Computed values

We ran strained cells' stresses (r2SCAN) on Ag₂CdGeSe₄ (space group I4̄) (temperature: 600, bands: hse06, carriers: electrons, doping: 19) and found that its longitudinal modulus CL as entered in AMSET is 68 GPa.

We ran strained cells' stresses (r2SCAN+rVV10) on Sr₃LaBi₃ (space group C2) and found that its longitudinal modulus CL as entered in AMSET is 69 GPa.

We ran strained cells' stresses (r2SCAN) on KBaBiUO₇ (space group Ama2) and found that its longitudinal modulus CL as entered in AMSET is 158 GPa.

We ran strained cells' stresses (r2SCAN) on BaNb₂Te₄ (space group Pbcm) (temperature: 600, bands: hse06, carriers: holes, doping: 19) and found that its longitudinal modulus CL as entered in AMSET is 82 GPa.

We ran strained cells' stresses (r2SCAN+rVV10) on arsenopyrite-type FeAsTe and found that its longitudinal modulus CL as entered in AMSET is 260 GPa.

We ran strained cells' stresses (r2SCAN) on RbSn₃Sb₃ (space group Cmc2₁) and found that its longitudinal modulus CL as entered in AMSET is 28 GPa.

We ran strained cells' stresses (r2SCAN+rVV10) on ZnBeTe₂ (space group P4̄m2) and found that its longitudinal modulus CL as entered in AMSET is 99 GPa.

We ran strained cells' stresses (r2SCAN) on GaSnSbO₆ (space group P4₂nm) (temperature: 300, bands: hse06, carriers: electrons, doping: 19) and found that its longitudinal modulus CL as entered in AMSET is 355 GPa.